Computed values

BaTiP2O8 (P-3)
functional: SevenNet-l3i5 (machine-learned potential)
elastic constant C44: 26.09 GPa
highest zone-centre vibration of the computed cell: 1118 cm⁻¹
Poisson's ratio (Hill average): 0.199
longitudinal speed of sound in a polycrystal: 4.731 km/s
transverse speed of sound in a polycrystal: 2.901 km/s
elastic Debye temperature: 393.9 K

trigonal RuMo2 (P-3m1)
functional: MACE-MPA-0 (machine-learned potential)
elastic constant C44: 31.74 GPa
Poisson's ratio (Hill average): 0.433
longitudinal speed of sound in a polycrystal: 5.551 km/s
transverse speed of sound in a polycrystal: 1.907 km/s
elastic Debye temperature: 260.9 K

trigonal ZnSiN2 (P3m1)
functional: MACE-MPA-0 (machine-learned potential)
elastic constant C44: 63.23 GPa
Poisson's ratio (Hill average): 0.276
longitudinal speed of sound in a polycrystal: 7.784 km/s
transverse speed of sound in a polycrystal: 4.331 km/s
elastic Debye temperature: 648.5 K

rhombohedral NbCd2YO6 (R3)
functional: SevenNet-l3i5+D3(BJ) (machine-learned potential)
elastic constant C44: 54.35 GPa
Poisson's ratio (Hill average): 0.339
longitudinal speed of sound in a polycrystal: 5.872 km/s
transverse speed of sound in a polycrystal: 2.899 km/s
elastic Debye temperature: 407.1 K

trigonal AlGa3As2Sb2 (P3m1)
functional: DFT-r2SCAN
elastic constant C44: 31.00 GPa
Poisson's ratio (Hill average): 0.246
Vickers hardness (empirical estimate): 5.672 GPa
longitudinal speed of sound in a polycrystal: 4.692 km/s
transverse speed of sound in a polycrystal: 2.723 km/s
elastic Debye temperature: 304.5 K

trigonal GaIn2N3 (P-3m1)
functional: PET-OMAD-S (machine-learned potential)
elastic constant C44: 96.34 GPa
Poisson's ratio (Hill average): 0.286
longitudinal speed of sound in a polycrystal: 6.073 km/s
transverse speed of sound in a polycrystal: 3.326 km/s
elastic Debye temperature: 488.6 K

PuOs2 (Fd-3m)
functional: DFT-PBEsol
elastic constant C44: 46.03 GPa
largest spin moment on one atom: 4.537 μB
Poisson's ratio (Hill average): 0.426
longitudinal speed of sound in a polycrystal: 3.797 km/s
transverse speed of sound in a polycrystal: 1.361 km/s
elastic Debye temperature: 177.7 K

tetragonal PbAg2BeS4 (I-4)
functional: DFT-PBEsol
elastic constant C44: 24.03 GPa
Poisson's ratio (Hill average): 0.369
longitudinal speed of sound in a polycrystal: 4.096 km/s
transverse speed of sound in a polycrystal: 1.868 km/s
elastic Debye temperature: 226.3 K